First-principles data

At the r2SCAN+U+rVV10 level, C12H22Cl2CoN2O12 (space group P-1) shows an occupation n_2p per C atom of 2.6, a band center ε_2p − E_VBM of occupied C states of -5.62 eV, an occupation n_2p per O atom of 4.9, a band center ε_2p − E_VBM of occupied O states of -4.09 eV, an occupation n_3p per Cl atom of 5.0 and a band center ε_3p − E_VBM of occupied Cl states of -3.45 eV. At the r²SCAN level, InNbF6 (space group R-3m) shows an ab-plane hole mass of 1.4 m0 and a hole effective mass along c of 1.5 m0. According to r2SCAN+rVV10, C8HN4O2Rb (space group P21/c) has an occupation n_2p per N atom of 3.6, a band center ε_2p − E_VBM of occupied N states of -4.02 eV, an occupation n_1s per H atom of 0.5 and a band center ε_1s − E_VBM of occupied H states of -8.74 eV. According to r2SCAN + spin-orbit coupling, mobile holes (h⁺) in Al3AsTe3 (space group Cm) (remark: The undoped crystal's own electrons and holes change the coefficient by 10 μV/K or more up to 10¹⁹ per cm³ at 900 K, and the second set's often at heavier doping and lower temperature too. Those values hang on the gap, and on giving electrons and holes the same relaxation time. r2SCAN usually makes a gap too narrow. HSE06 gives these bands a gap of 1.13 eV) has a Seebeck coefficient at 900 K and a carrier concentration of 1e+18 cm⁻³ of 107 μV K⁻¹, a Seebeck coefficient at 900 K and a carrier concentration of 1e+19 cm⁻³ of 451 μV K⁻¹, a Seebeck coefficient at 900 K and a carrier concentration of 1e+20 cm⁻³ of 272 μV K⁻¹ and a Seebeck coefficient at 900 K and a carrier concentration of 1e+21 cm⁻³ of 79 μV K⁻¹. At the r2SCAN+rVV10 level, C12H16F6N2O4V2 (space group P-1) (remark: without LO-TO splitting) shows a highest phonon wavenumber at q = 0 (without LO–TO splitting) of 3492 cm-1. According to PBEsol, AgPtB (space group P-6m2) (superlattice, 2/2 stacking) has a ΔEf of 0.23 eV atom⁻¹. According to r²SCAN, Ag4Zn3 (space group I4/mmm) has a shear elastic modulus of 29.3 GPa, a modulus of elasticity of 80.3 GPa, a Poisson's ratio σ of 0.37, a density of 9.39 g/cm3, a bulk modulus of 103 GPa and an A^U of 2.9. According to r2SCAN+U, Rb2CdMnF6 (space group Fm-3m) has a valence-band separation Ev1 − Ev2 within the VBM spin channel of 0.29 eV.